When hole-type charge carriers in ordered Ga0.5Al0.5N (space group Pmc21) is calculated with PBEsol on HSE06 bands+SOC, the all-valley density-of-states mass m_DOS at 300 K is 2.4 mₑ, the effective density of states N_eff at 300 K is 9.5 ×10¹⁹ per cm³, the S (model, 1e18 cm⁻³, 300 K) is 590 μV/K, the modeled (S²σ)_max at 300 K is 25 μW/(cm K²), the high-frequency dielectric constant is 4.60 and the static relative permittivity is 8.8.